Simulation summary

Na2InGaTe4 (Fmm2) | DFT-r2SCAN | atomic volume: 36 Å³/atom
Zn2InGaO5 (P63/mmc), at 300 K | DFT-r2SCAN | lattice thermal conductivity κ$_{L}$ of an individual 100 nm crystallite along the a axis: 14 W/(m K) | κ$_{L}$ along b in a single 100 nm grain: 14 W/(m K) | c-axis lattice thermal conductivity of a single 100 nm grain: 4.5 W/(m K)
NbRh$_{12}$V$_{3}$ (Im$\bar{3}$m, no. 229) | PET-MAD-S 1.6 (machine-learned potential) | lowest optical phonon frequency at Γ (imaginary shown as negative): 96.85 cm⁻¹
Nb$_{6}$O$_{16}$Sr (Amm2, no. 38) | DFT-r2SCAN (remark: has imaginary modes) | phonon ω$_{min}$ (imaginary modes negative): -203 cm⁻¹ | ω$_{max}$: 958 cm⁻¹ | highest longitudinal-optic mode frequency at the Brillouin zone centre: 942 cm⁻¹
GeMnRhTi (F$\bar{4}$3m, no. 216) | PET-OMat-S (machine-learned potential) | incompressibility: 191 GPa
Ga$_{2}$GeN$_{4}$Zn (I$\bar{4}$2m, no. 121) | DFT-HSE06 | atomic volume: 11 Å³/atom
La$_{3}$N$_{2}$Sb (Pmmn, no. 59), conduction-band electrons | HSE06 + spin-orbit coupling | S (300 K, doping 1e+18 cm⁻³): -364 μV/K | S (300 K, doping 1e+19 cm⁻³): -180 μV/K | S (300 K, doping 1e+20 cm⁻³): -52 μV/K
B$_{2}$FeMo (Amm2, no. 38) | DFT-r2SCAN | unscreened plasma energy of the conduction electrons: 4.64 eV | lowest principal unscreened plasma frequency: 4.46 eV | energy of the lowest-lying plasmon: 23.87 eV | solar absorptance of an opaque sample: 42 % | fraction of daylight transmitted by a 10-nm-thick film: 21 % | spectral width of the hyperbolic regime: 0.00 eV
GaPtV$_{2}$ (P4/mmm, no. 123) | MACE-MPA-0 (machine-learned potential) | atomic volume: 14 Å³/atom
Mg$_{2}$PSb$_{3}$Si$_{2}$ (C2, no. 5) | DFT-HSE06 | computed band gap: 1.4 eV
C$_{16}$H$_{15}$N$_{5}$O (P$\bar{1}$, no. 2) | r2SCAN+rVV10 | CBM effective mass: 19.00 m_e
SnSO4 (P-1) | r2SCAN+rVV10 | effective electron mass at 18° to the b* axis: 0.51 m_e | electron effective mass along a direction 6° from [10$\bar{1}$]: 0.78 m_e | electron effective mass along a direction 23° from [1$\bar{1}$1]: 1.4 m_e
Al$_{6}$CoRh$_{3}$Ru$_{2}$ (I4/mmm, no. 139), neutral antisite ruthenium on the aluminum sublattice (next to 4 Rh and 4 Ru), 24-atom cell, from the pure elements | PET-OMat-S (machine-learned potential) | formation energy E$_{f}$: 3.1 eV
Nb3Ni2 (P63/mmc) | r2SCAN+rVV10 | density of states N(E) averaged over approximately E$_{F}$ ± 0.2 eV: 1.096 states/eV per atom
BiSe$_{6}$Tl$_{3}$Y$_{2}$ (C2/m, no. 12) | r2SCAN+rVV10 | yttrium electric field gradient (V$_{zz}$): 0.86 ×10²¹ V/m² | Y quadrupolar asymmetry parameter η$_{Q}$: 0.03 | bismuth electric field gradient (V$_{zz}$): -7.26 ×10²¹ V/m² | Bi quadrupolar asymmetry parameter η$_{Q}$: 0.05 | abs(C$_{Q}$) for Bi: 74.1 MHz | highest zero-field quadrupole resonance frequency of the Bi nuclei: 12.3 MHz
Ir$_{5}$Ti (Cmmm, no. 65) | DFT-r2SCAN | average Bader charge of Ti: 1.63 e | average Bader charge of Ir: -0.33 e
Co$_{3}$In$_{6}$Ni (Cm, no. 8) | DFT-r2SCAN | G-modulus: 48 GPa | Young's modulus: 122 GPa
sinoite (N$_{2}$OSi$_{2}$), at 600 K | DFT-r2SCAN | phonon frequency below which 50% of the heat is carried: 129 cm⁻¹ | phonon frequency below which 90% of the heat is carried: 370 cm⁻¹
LaPt$_{4}$Sn$_{12}$ (Im$\bar{3}$, no. 204) | DFT-r2SCAN | 450 nm reflectance: 61 % | 550 nm reflectance: 59 % | 633 nm reflectance: 54 % | 650 nm reflectance: 54 %
FeSb$_{2}$Y$_{6}$ (P$\bar{6}$2m, no. 189) | DFT-r2SCAN | mass density: 5.58 g/cm3 | energy above the convex hull of competing phases: 20 meV atom⁻¹ | E$_{coh}$: 4.47 eV per atom | DOS(E$_{F}$): 0.63 per eV per atom
CuGaSTe (I2$_{1}$2$_{1}$2$_{1}$, no. 24) | DFT-r2SCAN | total (electronic + ionic) dielectric constant: 12
AgAlMg$_{2}$Se$_{4}$ (I$\bar{4}$2m, no. 121) | Boltzmann equation in r2SCAN+rVV10 | Wigner coherence term as a fraction of the total lattice thermal conductivity at room temperature (r2SCAN, Boltzmann transport): 3.88 % | κ$_{L}$ anisotropy (max/min) at room temperature from the r²SCAN phonon BTE: 1.06 | lowest directional κ$_{L}$ at room temperature (r2SCAN+vdW): 2.50 W/(m K) | r2SCAN BTE mode-averaged phonon linewidth normalized by frequency at room temperature: 2.00 % | r2SCAN BTE lattice thermal conductivity at room temperature, averaged over x, y and z: 2.60 W/(m K)
AlIn$_{3}$Sb$_{4}$ (Pm, no. 6) | DFT-r2SCAN | atomic volume: 34 Å³/atom
NaO$_{8}$Ti$_{4}$ (P$\bar{1}$, no. 2) | r2SCAN+U | energy above the convex hull: 0.0 meV atom⁻¹ | mass density: 3.87 g/cm3
CeK$_{3}$O$_{9}$Ta$_{2}$ (P$\bar{3}$m1, no. 164) | DFT-r2SCAN | magnetic moment on the cerium atom: -0.04 Bohr magnetons
AuKPRb (P2$_{1}$/m, no. 11) | DFT-PBEsol (remark: doubtful) | total (electronic + ionic) dielectric constant: 13
Mg$_{3}$NbRh$_{4}$ (Pmmm, no. 47) | DFT-r2SCAN | atomic volume: 15 Å³/atom
VSe2H, sheet, two layers, parallel, Se over Se | HSE06+D3 | computed direct band gap: 2.563 eV | interlayer binding energy E$_{b}$ of the two sheets: 0.265 J/m2
Ag$_{5}$Ba$_{2}$CeS$_{6}$ (C2/m, no. 12) | DFT-r2SCAN | conduction-band effective mass at 12° from the a axis: 0.68 m_e | electron effective mass along b: 1.0 m_e | m$_{e}$* (12° from c*): 3.3 m_e
Al$_{4}$As$_{4}$GaSb (I$\bar{4}$m2, no. 119) | DFT-r2SCAN (remark: doubtful) | ε$_{∞}$ (isotropic average): 9.338 | isotropically averaged refractive index n(λ → ∞): 3.056
antiperovskite Mn4N (Pm-3m) | DFT-r2SCAN | interband ε$_{2}$ at 0.5 eV: 11 | interband ε$_{2}$ at 0.75 eV: 13 | interband ε$_{2}$ at 1 eV: 16 | interband ε$_{2}$ at 1.25 eV: 18 | interband ε$_{2}$ at 1.5 eV: 17 | interband ε$_{2}$ at 2 eV: 17
Al$_{2}$GaIn$_{3}$Sb$_{6}$ (Cm, no. 8), Cm order with 67% unlike pairs | DFT-HSE06 | formation energy: -0.2 eV per atom